Task: estimate the r2SCAN result for ordered InSb₀.₅As₀.₅ (P4/mmm, #123) (superlattice, 3/3 stacking).
Answer: mean atomic volume 26 A^3/atom

Task: estimate the SOGGA result for CaZrIr₂ (P4/mmm, #123).
Answer: single-crystal elastic constant C44 65.33 GPa, ν_VRH 0.307, longitudinal wave velocity of the polycrystalline aggregate 4.253 km/s, isotropic aggregate V_S 2.242 km/s and Θ_D (elastic) 283.5 K

Task: estimate the TASK result for CoPdZn6 (P4/mmm).
Answer: electronic density of states near the Fermi level (within about 0.4 eV) 0.466 states/eV per atom

Q: What does r2SCAN+SOC give for free holes in La₂ZrO₅ (Pnma, #62)?
A: The thermopower S with 1e+18 carriers/cm³ at 300 K is 696 μV K⁻¹, the thermopower S with 1e+19 carriers/cm³ at 300 K is 498 μV K⁻¹, the thermopower S with 1e+20 carriers/cm³ at 300 K is 302 μV K⁻¹ and the thermopower S with 1e+21 carriers/cm³ at 300 K is 113 μV K⁻¹.

Q: What does HSE06 give for Rb₃Bi₃Te₂SSe₃ (Cm, #8)?
A: The lowest ω_opt(Γ) (< 0 if imaginary) is 28.79 1/cm.

Q: What does HSE06 give for Zn₃BeTe₄ (P4̄3m, #215)?
A: The computed lowest direct bandgap is 2.73 eV and the computed band-gap energy (incl. SOC) is 2.42 eV.

Q: What does r2SCAN give for Ca₂InSn₅ (Pbam, #55)?
A: The average partial charge on calcium by Bader partitioning is 1.33 e, the average partial charge on indium by Bader partitioning is -0.20 e and the average partial charge on tin by Bader partitioning is -0.49 e.

Q: What does r2SCAN give for ZnIn₂As₂Br₂ (Pmn2₁, #31)?
A: The lowest hole effective mass in any crystal direction is 0.35 m_0, the largest principal effective mass of holes is 9.03 m_0, the m*_DOS,h is 1.11 m_0, the VB1–VB2 splitting at the VBM is 0.09 eV, the closest approach in energy of the top valence band to the next lower band around the VBM is 0.00 eV and the depth of the highest opposite-spin valence state below the valence band maximum is 0.00 eV.

Task: estimate the PBEsol result for Ac₄O₄BrCl₃ (I4mm, #107).
Answer: G_VRH 33.57 GPa, Young's modulus E in the Hill approximation 86.85 GPa, Γ-point frequency of the computational cell's topmost phonon branch 487.1 1/cm, mixing energy relative to AcOBr and AcOCl in the P4/nmm structure 5.152 meV per atom, ν_VRH 0.294 and longitudinal wave velocity of the polycrystalline aggregate 3.902 km/s

Q: What does SevenNet-l3i5 (machine-learned potential) give for BaPbTi₂O₆ (Pmm2, #25) (remark: doubtful: it relaxed to a cell whose proportions differ from the given one's by over 8%)?
A: The formation enthalpy is -2.7 eV atom⁻¹.

Task: estimate the r2SCAN result for Fe₃AlSi₂ (P4/mmm, #123).
Answer: ΔE for the lowest-energy site swap of two unlike atoms -0.13 eV

Q: What does r2SCAN give for YMgCuIn (F4̄3m, #216)?
A: The CIELAB lightness is 73, the a* coordinate in CIELAB color space is 0.00, the CIELAB b* is -9 and the chroma (C*_ab) is 9.

Q: What does r2SCAN give for CaHfPt2 (P4/mmm)?
A: The single-crystal elastic constant C11 is 176 GPa, the single-crystal elastic constant C12 is 91.3 GPa, the single-crystal elastic constant C13 is 70.0 GPa, the single-crystal elastic constant C33 is 157 GPa, the single-crystal elastic constant C44 is 36.7 GPa and the single-crystal elastic constant C66 is 53.0 GPa.

Q: What does r2SCAN+SOC give for conduction electrons in Cu(NH₃)₂Br (C2/c, #15)?
A: The thermopower S with 1e+18 carriers/cm³ at 300 K is -407 μV K⁻¹, the thermopower S with 1e+19 carriers/cm³ at 300 K is -216 μV K⁻¹ and the thermopower S with 1e+20 carriers/cm³ at 300 K is -70 μV K⁻¹.

Q: What does r2SCAN+D3(BJ) give for a neutral Br vacancy (site 2 of 2) in TiBr2 (C2/m) (36-atom cell, Ti-rich)?
A: The formation enthalpy is 0.9 eV.

Q: What does HSE06 give for a (100)-oriented surface of HfS₂ (Fd3̄m, #227) (outermost layer HfS₂, subsurface HfS₂, from the bulk band edges)?
A: The valence band maximum below the vacuum level is 6.6 eV.

Task: estimate the DD-RSH-CAM result for the point defect V_S in Zn₄BeS₅ (I4̄m2, #119) (2c (0, 0.5, 0.25)).
Answer: E(+2/0) - E_VBM 1.80 eV, E_CBM - E(+2/0) 2.66 eV, E(0/-1) - E_VBM 3.54 eV, E_CBM - E(0/-1) 0.92 eV, E(-1/-2) - E_VBM 3.77 eV and E_CBM - E(-1/-2) 0.70 eV

Q: What does r2SCAN+U+rVV10 give for TlMnAuCl6 (C2)?
A: The shortest Au–Cl bond length is 2.31 Å, the shortest Mn–Cl bond length is 2.38 Å and the shortest Tl–Cl bond length is 3.00 Å.

Task: estimate the PET-OMAD-S (machine-learned potential) result for Al4N3P (Pm) (+3% biaxial strain in the (001) plane, other dimensions held).
Answer: lowest ω_opt(Γ) (< 0 if imaginary) 165.8 1/cm

Task: estimate the r2SCAN result for MgTiZn2 (P4/mmm).
Answer: average partial charge on magnesium by Bader partitioning 1.52 e, average partial charge on titanium by Bader partitioning 1.06 e and average partial charge on zinc by Bader partitioning -1.29 e

Task: estimate the HSE06+D3 result for an isolated sheet of GaAlSe₃ (Cmc2₁, #36) (3 layers thick).
Answer: cleavage energy 0.2 J/m^2

Q: What does r2SCAN with HSE06 band edges give for BaSi₆ in contact with Si (100), with interfacial Sn (remark: this method failed its lab check)?
A: The φ_Bn is 0.56 eV and the φ_Bp is 0.56 eV.

Task: estimate the r2SCAN+rVV10 result for C₈H₆Cl₂LiN₂O₅ (P1̄, #2).
Answer: shortest O–H bond length 0.97 Å, shortest C–N bond length 1.16 Å, shortest C–O bond length 1.23 Å, shortest C–C bond length 1.37 Å, shortest C–Cl bond length 1.70 Å and shortest Li–O bond length 1.87 Å

Task: estimate the r2SCAN result for Ag2PdGaF6 (P-1).
Answer: single-crystal elastic constant C11 112 GPa, single-crystal elastic constant C12 77.8 GPa, single-crystal elastic constant C13 58.2 GPa, single-crystal elastic constant C22 105 GPa, single-crystal elastic constant C23 51.4 GPa and single-crystal elastic constant C33 75.0 GPa